Simulation summary

TiRhNiAl in F-43m by optB88-vdW => cell volume (16 atoms) 217.7 Å³, volume per atom 13.61 Å³
In$_{2}$AgCu$_{3}$Au$_{2}$ in C222, #21 by SevenNet-l3i5 (machine-learned potential) => cell volume 268.3 Å³, number of atoms in the cell 16